Computed values

We ran AM05 on CuAu-ordered AlGaN2 and found that its cell volume is 43.98 Å³ and its number of formula units Z is 1.

We ran GFN1-xTB (tight binding) on AlGaInAs3 in #156 and found that its unit-cell volume is 143.1 Å³, its number of atoms in the cell is 6 and its volume per atom is 23.84 Å³.

When Pb16O15S in #8 is calculated with HSE06+D3, the unit cell volume (Z = 2) is 1225 Å³.

When Mo3NaO9 in #191 is calculated with PET-OMAD-S (machine-learned potential), the volume of the unit cell is 179.1 Å³ and the number of formula units Z is 1.

We ran LDA on RuSr2H6 in #225 and found that its cell volume V (36 atoms) is 415.3 Å³.

When Lu2Te3 in #70 is calculated with MACE-MPA-0 (machine-learned potential), the volume of the unit cell is 2702 Å³ and the number of atoms in the cell is 80.

We ran rev-vdW-DF2 on VPbO3 in #99 and found that its cell volume V is 67.48 Å³, its number of formula units Z is 1 and its volume per atom is 13.50 Å³.

When ZnSb2 in #96 is calculated with r2SCAN+rVV10, the unit cell volume is 321.0 Å³ and the number of atoms in the cell is 12.

We ran r2SCAN on PtFe3Hf2 in #194 and found that its unit cell volume (Z = 2) is 182.3 Å³.

We ran PET-OMAD-S (machine-learned potential) on HfSc2SrO6 in #164 and found that its volume of the conventional unit cell (Z = 1) is 133.3 Å³.

When Co in #225 is calculated with PBE, the conventional cell volume (4 atoms) is 44.03 Å³.

We ran PET-OMat-S (machine-learned potential) on Pt2VTa in #69 and found that its unit-cell volume (Z = 4) is 245.8 Å³ and its volume per atom is 15.36 Å³.

When Ni3NbTe4 in #215 is calculated with SG4, the unit cell volume (Z = 1) is 177.1 Å³.

When TaAlBa2O6 in #225 is calculated with r2SCAN, the cell volume (40 atoms) is 507.2 Å³.

We ran r2SCAN on Sr2BN2I in #11 and found that its unit cell volume is 579.6 Å³ and its number of atoms in the cell is 24.

We ran PBEsol on CoPdPt6Ge4 in Pm and found that its cell volume is 176.7 Å³ and its number of atoms in the cell is 12.

When PdSrF6 in #166 is calculated with r2SCAN+rVV10, the unit cell volume (hexagonal axes, Z = 3) is 307.7 Å³.

When Ni2Fe3 in #123 is calculated with EAM (force field), the volume of the conventional unit cell is 114.3 Å³, the number of atoms in the cell is 10 and the volume per atom is 11.43 Å³.

We ran PBEsol+U on TiBa3S4O in #160 and found that its unit cell volume (hexagonal axes, 27 atoms) is 770.2 Å³.

We ran vdW-DF2 on Ta4Ba5O15 in #164 and found that its unit cell volume (24 atoms) is 370.8 Å³.

When BaTa2O3(AsO4)2 in Cm is calculated with r2SCAN, the volume of the conventional unit cell (32 atoms) is 496.0 Å³.

We ran PET-OMat-S (machine-learned potential) on NbMoCN in P3m1 and found that its unit cell volume (Z = 1) is 43.61 Å³.

When ZnCd2Te3 in #36 is calculated with r2SCAN+rVV10, the unit cell volume (24 atoms) is 775.2 Å³.

When rhombohedral Bi2Te3 in #166 is calculated with PET-MAD-S 1.6+D3(BJ) (machine-learned potential), the volume of the unit cell (hexagonal axes, 15 atoms) is 524.9 Å³ and the volume per atom is 34.99 Å³.